With r²SCAN+rVV10, we obtain for amorphous Zn0.55In0.24Ga0.21O1.225 (remark: a learned potential made the glass) a harmonic heat capacity (100 K) of 0.210 J/(g K), a harmonic heat capacity (150 K) of 0.298 J/(g K), a harmonic heat capacity (200 K) of 0.365 J/(g K), a harmonic heat capacity (250 K) of 0.414 J/(g K), a harmonic heat capacity (300 K) of 0.448 J/(g K) and a harmonic heat capacity (400 K) of 0.492 J/(g K).

With MACE-MPA-0 (machine-learned potential), we obtain for YTiAl4 (F-43m) a shear modulus (Hill average) of 69.67 GPa, a Young's modulus (Hill average) of 170.8 GPa, an elastic constant C11 of 199.4 GPa, an elastic constant C12 of 55.94 GPa, an elastic constant C44 of 68.33 GPa and a Poisson's ratio (Hill average) of 0.226.

With DFT (r2SCAN), we obtain for TiVGeN (P-3m1, trigonal) (remark: With all its spins parallel, the crystal lies 9.7 meV per spin above this order in r2SCAN, which is far less than in the model. So its spins don't follow the model, and none of these values can be relied on) a Neel temperature of 192 K, a mean field temperature of 374 K, a Curie Weiss temperature of -399 K, a magnon bandwidth of 220 meV and a fastest magnon speed of 59 km/s.

Calculations on the thorium ruthenium phosphide ThRu2P2 (Pnma, orthorhombic) with hybrid DFT (HSE06) yield a theoretical band gap of 0.56 eV.

With PBEsol+SOC, we obtain for BaPtGe (P213) a highest phonon energy of 30 meV.

With r²SCAN+rVV10, we obtain for P42/mnm RuO2(100) on Pm-3n Nb3Sn(110) a work of separation of 6.55 J/m², a shortest distance across of 1.97 Å and a contact potential of 2.08 eV.

With r²SCAN+rVV10, we obtain for the Ca-Pd-In compound Ca2PdIn (R3m, rhombohedral) a field gradient Vzz (Pd) of 7.10 ×10²¹ V/m², a field gradient's asymmetry (Pd) of 0.00, a quadrupole coupling size (Pd) of 113 MHz, a highest NQR line (Pd) of 34.0 MHz, a field gradient Vzz (In) of 9.56 ×10²¹ V/m² and a field gradient's asymmetry (In) of 0.00.

Calculations on a (010)-oriented surface of R-niobium pentoxide (5.7 Å thick) with DFT-PBEsol yield a surface energy of 0.68 J/m2.